Calculated properties

Formula, Symmetry, Case, Theory, Result
Ca2Cu4AuAs3, No. 115, -, r2SCAN, "Drude plasma energy ħΩ_p 3.65 eV; rms Fermi velocity ⟨v_F²⟩^(1/2) 5.46 ×10⁵ m/s; figure of merit ρ0λ 25.0 ×10⁻¹⁶ Ω m²; lowest Drude plasma frequency 2.32 eV; ωp,max 4.15 eV; resistivity scaling figure of merit ρλ for the best axis 20.8 ×10⁻¹⁶ Ω m²"
Ta2Cr3Mn, No. 166, fixed Ta2V3Mn cell, PBEsol, softest optical mode frequency at q = 0 (negative if unstable) 124.9 cm-1
LiCeO2, No. 14, -, r2SCAN+U, vibrational contribution to the free energy at 50 K 57 meV atom⁻¹; vibrational contribution to the free energy at 100 K 55 meV atom⁻¹; vibrational contribution to the free energy at 200 K 45 meV atom⁻¹; vibrational contribution to the free energy at 298 K 27 meV atom⁻¹; vibrational contribution to the free energy at 600 K -67 meV atom⁻¹; vibrational contribution to the free energy at 1000 K -248 meV atom⁻¹
Zr3NiIr2GaAl2, No. 38, "(131) facet, top layer NiAl, then Zr and, on the other side, top layer 2 Ir, then 2 Zr", r2SCAN, averaged surface energy E_surf 1.84 J m-2; tensile surface stress averaged over both faces and all in-plane directions 1.8 N/m